We ran WC on hexagonal ScZrSnC [P6̄m2] and found that its density of states within about 0.4 eV of the Fermi level is 0.358 states/eV per atom.

When Se_{N} (site 1 of 4) in rhombohedral Hf₆TiN₇ [R3̄m] (14.3% Se substitution) is calculated with SOGGA11, the density of states within about 0.4 eV of the Fermi level is 0.389 states/eV per atom.

When NbPtNi4 [F-43m] is calculated with MVS, the density of states within about 0.4 eV of the Fermi level is 0.872 states/eV per atom.

When K_{Sr} in tetragonal SrMg₆Al₂ [P4/mmm] (on 1 of 4 sublattice sites) is calculated with MS0, the density of states within about 0.4 eV of the Fermi level is 0.395 states/eV per atom.

When tetragonal Fe₂Pt₂NiAuCu₂ [P4̄m2] (SL with (m, n) = (1, 1)) is calculated with DFT-PBEsol, the density of states within about 0.4 eV of the Fermi level is 0.650 states/eV per atom, the spin polarisation near the Fermi level is -56.75 % and the largest spin moment on one atom is 3.025 μB.

When orthorhombic TiMo₃ [Immm] is calculated with hybrid DFT (HSE06), the density of states within about 0.4 eV of the Fermi level is 0.512 states/eV per atom.

We ran DFT-PBEsol on neutral V_{Mn} (4-fold site) in rhombohedral Y₃Mn₃S₈ [R3̄m] (periodic cell with 28 atoms) (remark: not the ground state) and found that its density of states within about 0.4 eV of the Fermi level is 0.201 states/eV per atom, its spin polarisation near the Fermi level is 89.28 %, its net spin moment of the cell is 21 μB and its largest spin moment on one atom is 4.045 μB.

We ran HISS on Al_{Si} in hexagonal SrCu₃Si₂ [P6₃/mmc] (on 1 of 12 sublattice sites) and found that its density of states within about 0.4 eV of the Fermi level is 0.306 states/eV per atom.

We ran DFT-PBEsol on monoclinic Co₄Al₂SiGe₃ [Cm] and found that its density of states within about 0.4 eV of the Fermi level is 0.413 states/eV per atom and its energy of mixing from Co2AlSi2 and Co2AlGe2 in the P-3m1 structure is 8.927 meV/atom.

We ran DFT-PBEsol on Ag_{Rh} in tetragonal Fe₅RhPt₂ [I4/mmm] (on 1 of 4 sublattice sites) and found that its density of states within about 0.4 eV of the Fermi level is 1.111 states/eV per atom, its spin polarisation near the Fermi level is -21.75 %, its net spin moment of the cell is 57.62 μB and its largest spin moment on one atom is 2.764 μB.

When tetragonal HfZrTiNi [I4/mmm] is calculated with DFT (r2SCAN), the density of states within about 0.4 eV of the Fermi level is 1.056 states/eV per atom and the energy of mixing from Hf2TiNi and Zr2TiNi in the P4/mmm structure is 2.314 meV/atom.

We ran r2SCAN+rVV10 on orthorhombic URuB₄ [Cmmm] and found that its density of states within about 0.4 eV of the Fermi level is 0.817 states/eV per atom.

When rhombohedral Li₂IrBr₆ [R3̄] is calculated with optPBE-vdW, the density of states within about 0.4 eV of the Fermi level is 0.705 states/eV per atom.

When InCoF6 [R-3] is calculated with r2SCAN+rVV10 (remark: doubtful: the run may have ended in a false, metastable or unconverged electronic or spin state), the density of states within about 0.4 eV of the Fermi level is 0.346 states/eV per atom and the spin polarisation near the Fermi level is -99.97 %.

We ran r2SCAN+SOC on Ti2Si2O7 [C2/m] (+2.25% uniaxial strain along [010]) and found that its density of states within about 0.4 eV of the Fermi level is 0.334 states/eV per atom, its largest spin moment on one atom is 0.893 μB and its largest orbital moment on one atom, in size is 0.012 μB.

We ran DFT (r2SCAN) on cubic Au₁₂Ge [Im3̄] (remark: doubtful) and found that its density of states within about 0.4 eV of the Fermi level is 0.351 states/eV per atom.